According to the RPA on formation and cohesion (on r2SCAN's orbitals), La2NiIr2 (Cmce) has a formation energy by the RPA of -0.53 eV per atom.

At the the RPA on formation and cohesion (on r2SCAN's orbitals) level, LiMgVO4 (Cmcm) shows a formation energy by the RPA of -2.65 eV per atom.